Simulation summary

Calculations on Hf3Rh2CuGaAl2 (space group Amm2) with r²SCAN yield a C44 of 82.7 GPa, a C55 of 103 GPa and a C66 of 104 GPa.

With r²SCAN+SOC, we obtain for MnCu5Zn6 (space group Immm) a theoretical (BH)_max of 17 kJ/m³ and a total spin magnetisation (μ₀M_spin) of 0.29 T.

Calculations on Ru₇B₃ (space group #186) with r²SCAN yield a volume-normalised absorption cross-section of a small spherical particle in water over 400–700 nm of 11 μm²/μm³ and a volume-normalised absorption cross-section of a small spherical particle in water over 700–1350 nm of 2.3 μm²/μm³.

With r²SCAN, we obtain for Y₄PTeS₂ (space group #10) a DOS at EF with SOC of 0.36 per eV per atom.

Calculations on GeSbTe₃ (space group #148) with r²SCAN+rVV10 yield a high-frequency edge of the phonon DOS of 290 cm-1, a mean phonon frequency of 109 cm-1, a θD (from mean phonon frequency) of 209 K, a maximum phonon gap of 60 cm-1, a zero-point energy (ZPE) of 20.3 meV per atom and a cV(298 K) of 0.210 J g⁻¹ K⁻¹.

Calculations on Sc₈PtAu₂ (space group #12) with r²SCAN yield a plasma energy of 1.12 eV, a square root of the mean-square Fermi velocity of 1.76 ×10⁵ m/s, a ρ0 × λ of 74.1 ×10⁻¹⁶ Ω m², a lowest plasma frequency ωp of 0.71 eV, a maximum plasma frequency of 1.29 eV and a resistivity × MFP along the best axis of 53.7 ×10⁻¹⁶ Ω m².

Calculations on tetragonal Ba2YCu3O6 (space group P4/mmm) (at 600 K) with r²SCAN yield an a-axis lattice thermal conductivity of a single 100 nm grain of 2.4 W/mK, a lattice thermal conductivity along the b axis within a single 100 nm grain of 2.4 W/mK and a κL ∥ c (within one 100 nm grain) of 0.81 W/mK.

With r²SCAN, we obtain for KCu₂(SeO₄)₂(OH)₂ (space group #12) an electron effective mass of 2.40 mₑ.